Computed values

Formula & Space group & Functional & Result \\
\hline
Ra2CdB6O12 & R-3 & r2SCAN & magnitude of e²qQ/h at the B site 2.51 MHz; frequency of the uppermost B NQR line 1.34 MHz \\
lanthanum chromium carbide LaCr2C2 & I4/mmm & r2SCAN & magnitude of e²qQ/h at the Cr site 10.7 MHz; frequency of the uppermost Cr NQR line 5.37 MHz; carbon electric field gradient (Vzz) 1.15 ×10²¹ V/m²; asymmetry parameter of the electric field gradient at C 0.00 \\
Nb-V-Pd compound NbVPd6 & P4/mmm & r2SCAN & magnitude of e²qQ/h at the V site 2.80 MHz; frequency of the uppermost V NQR line 0.600 MHz \\
K2NbBr6 & P21/c & r2SCAN+rVV10 & magnitude of e²qQ/h at the Nb site 89.1 MHz; frequency of the uppermost Nb NQR line 13.6 MHz \\
barium lanthanum gold antimonide BaLaAu2Sb2 & P63/mmc & r2SCAN+rVV10 & magnitude of e²qQ/h at the La site 23.9 MHz; frequency of the uppermost La NQR line 5.13 MHz; antimony electric field gradient (Vzz) -19.4 ×10²¹ V/m²; asymmetry parameter of the electric field gradient at Sb 0.00; magnitude of e²qQ/h at the Sb site 255 MHz; frequency of the uppermost Sb NQR line 76.5 MHz \\
Ta-Cr-Fe compound TaCrFe4 & P-3m1 & r2SCAN & magnitude of e²qQ/h at the Cr site 3.82 MHz; frequency of the uppermost Cr NQR line 1.91 MHz \\
copper indium fluoride CuInF6 & C2/m & r2SCAN+rVV10 & magnitude of e²qQ/h at the In site 167 MHz; frequency of the uppermost In NQR line 26.3 MHz \\
VMoB3 & Cmcm & r2SCAN & magnitude of e²qQ/h at the Mo site 2.59 MHz; frequency of the uppermost Mo NQR line 0.769 MHz \\